r2SCAN+rVV10 run on Cl3 Np1 O1 [P4_2/mnm] finished: magnitude of the spin contribution to the neptunium magnetic moment in the presence of SOC = 1.69 μ_B
r²SCAN run on Bi2 Hg1 O8 Pu1 [Cmmm] finished: magnitude of the spin contribution to the plutonium magnetic moment in the presence of SOC = 1.19 μ_B
r²SCAN run on Hf2 Mn1 [C2/m] finished: magnitude of the spin contribution to the hafnium magnetic moment in the presence of SOC = 0.18 μ_B, magnitude of the spin contribution to the manganese magnetic moment in the presence of SOC = 3.53 μ_B
r2SCAN+U run on Am3 Ce1 Cr4 O12 [Pm] finished: magnitude of the spin contribution to the cerium magnetic moment in the presence of SOC = 0.89 μ_B, magnitude of the spin contribution to the chromium magnetic moment in the presence of SOC = 2.36 μ_B, magnitude of the spin contribution to the americium magnetic moment in the presence of SOC = 5.28 μ_B, net spin moment with SOC = 18.49 μB per formula unit
r²SCAN run on Cu1 Mn1 Pt1 Zn1 [F-43m] finished: magnitude of the spin contribution to the manganese magnetic moment in the presence of SOC = 3.97 μ_B
r²SCAN run on Li3 Na1 Se6 U2 [C2/m] finished: magnitude of the spin contribution to the uranium magnetic moment in the presence of SOC = 1.82 μ_B, net spin moment with SOC = 3.76 μB per formula unit
r²SCAN run on strontium iron rhenium oxide [I4/m] finished: magnitude of the spin contribution to the iron magnetic moment in the presence of SOC = 3.73 μ_B, magnitude of the spin contribution to the rhenium magnetic moment in the presence of SOC = 0.66 μ_B, net spin moment with SOC = 3.05 μB per formula unit
r²SCAN run on Ir1 Mg1 O6 Rh1 [P-31c] finished: magnitude of the spin contribution to the rhodium magnetic moment in the presence of SOC = 0.37 μ_B, magnitude of the spin contribution to the iridium magnetic moment in the presence of SOC = 0.50 μ_B, magnitude of the spin contribution to the oxygen magnetic moment in the presence of SOC = 0.18 μ_B, net spin moment with SOC = 2.30 μB per formula unit
r2SCAN+rVV10 run on Eu1 I3 In1 [Cmcm] finished: magnitude of the spin contribution to the europium magnetic moment in the presence of SOC = 6.90 μ_B, net spin moment with SOC = 6.98 μB per formula unit
r2SCAN+rVV10 run on Br4 Cs2 Cu1 I2 [I4/mmm] finished: magnitude of the spin contribution to the copper magnetic moment in the presence of SOC = 0.44 μ_B, net spin moment with SOC = 0.99 μB per formula unit
r²SCAN run on Ge1 Ir1 O6 Pd1 [P-31c] finished: magnitude of the spin contribution to the palladium magnetic moment in the presence of SOC = 0.22 μ_B, magnitude of the spin contribution to the iridium magnetic moment in the presence of SOC = 0.42 μ_B, net spin moment with SOC = 0.79 μB per formula unit